crystal, space group, system, method, remark, result
BiLuO3, R3c, -, HSE, -, theoretical direct band gap 4.44 eV
MoCa3O6, R-3, -, r²SCAN, -, Fröhlich α (electrons) 3.78; polaron binding energy E_pol (electron) 309 meV; polaron effective mass m*p (electron) 5.6 mₑ; ⟨ħω_LO⟩ 77 meV
Sr4SeS3, P4/mmm, -, r2SCAN + SOC, -, valence-band split-off energy 0.23 eV; valence-band spin-splitting energy 0.00 meV; k-linear spin-splitting coefficient of the valence band 0.00 eV Å; SOC-induced conduction-band spin splitting 0.00 meV; conduction band spin splitting parameter αc 0.00 eV Å
Mo2FeSe4, P-1, -, r²SCAN, -, Pugh's ratio B/G 1.57; longitudinal speed of sound 3.82 km/s; sound velocity vT (shear mode) 2.24 km/s; vm 2.49 km/s; Debye temperature 269 K; theoretical minimum κL 0.61 W/m-K
KYIn2Cl6, R3, R3 order with 60% unlike pairs, r²SCAN, -, unit-cell parameter a 7.747 angstrom; lattice parameter c 19.18 angstrom; volumetric mass density 2.849 g/cm^3; ⟨dNN⟩ 2.787 angstrom
Mo2Si, I4/mcm, -, PBEsol+DMFT at 600 K with a fixed double counting, -, relative DMFT spectral weight of the magnetic ions at the poorer gap edge (taken as 0 for no gap or a gap set by a wide band) 0.00 %
Ru2ZnSr6O12, C2/m, -, r²SCAN, -, elastic constant C46 0.1 GPa
SnGe3Si6, Imm2, -1.5% biaxial strain in the (100) plane, BEEF-vdW, doubtful: the gap is so narrow that the bands may be crossed or inverted, theoretical direct band gap 0.071 eV
Y8SbTe4Se3, R-3m, -, r2SCAN+rVV10, -, 450 nm reflectance 20 %; 550 nm reflectance 26 %; 633 nm reflectance 40 %; 650 nm reflectance 43 %
Li8NiPd3Si4, P-43m, -, r²SCAN, -, magnetic moment 0.00 μ_B/atom
glassy Ge33.33O66.67, -, gadolinium incorporated on the germanium site, HSE, this method missed its lab check; a learned potential made the glass, "standard deviation over sites of the vertical charge transition level above the VBM, charge 0 to -1 0.21 eV; standard deviation over sites of the vertical charge transition level above the VBM, charge -1 to 0 0.20 eV"
Np2LaK3Te6, C2/m, -, r2SCAN+rVV10, -, E_hull 0.0 meV atom⁻¹; cohesive energy per atom 4.19 eV/atom; volumetric mass density 5.54 g/cm^3
Sr2SiSe4, Ama2, -, r2SCAN+rVV10, -, average on-site IFC (Sr) 68 N/m; average on-site IFC (Si) 248 N/m; average on-site IFC (Se) 113 N/m
R3m GeTe(11-20) on Cm B4C(010), -, -, r2SCAN+rVV10, -, minimum distance across the interface d_min 2.02 angstrom
GaLiO2, Pna2_1, "(100) surface, top layer GaLiO2, then GaLiO2, from the bulk band edges", HSE, -, CBM depth below vacuum 2.71 eV
La4Sb2O, I4/mmm, -, r2SCAN+rVV10, -, wavelength at the reflectance minimum 470 nm; dip reflectivity R_dip 28 %
MgYNiCu, F-43m, "In substituting for Mg, 1 in 8", r2SCAN+rVV10, -, electronic density of states near the Fermi level (within about 0.4 eV) 0.641 states/eV per atom
Sn2Nb8Ge, C2/m, -, r²SCAN, -, EFG tensor eigenvalue Vzz for Sn 1.73 ×10²¹ V/m²; EFG asymmetry parameter η at the Sn site 0.40; EFG tensor eigenvalue Vzz for Ge -5.43 ×10²¹ V/m²; EFG asymmetry parameter η at the Ge site 0.39; magnitude of CQ(Ge) 25.7 MHz; highest pure quadrupole resonance frequency of germanium 4.23 MHz
Zn2Sr2As3, C2/m, -, r²SCAN, -, percent change in lattice parameter a per 1% change in volume 0.35; Δb/b (%) per 1% ΔV/V 0.29; percent change in lattice parameter c per 1% change in volume 0.31
OsRuGd2P2O2, P-4m2, -, r²SCAN, -, bare intraband plasma frequency ħω_p 2.95 eV; minimum unscreened ħω_p over polarizations 0.35 eV; ħω of the lowest plasmon 17.47 eV; solar absorptance αs (opaque) 61 %; T_lum (film thickness 10 nm) 31 %; hyperbolic window width 0.42 eV
TiMg2O4, Imma, -, HSE, -, lowest zone-center optical phonon frequency (negative if imaginary) 173.1 cm-1
GaNiIrFe, F-43m, -, SevenNet-0 (machine-learned potential), -, lowest zone-center optical phonon frequency (negative if imaginary) 129.6 cm-1
IrV2S4, C2/m, -, r²SCAN, -, Curie-Weiss temperature θCW -385 K
Pb3O4, Pbam, -0.5% uniaxial strain along [100], GGA-PBEsol, -, theoretical direct band gap 1.563 eV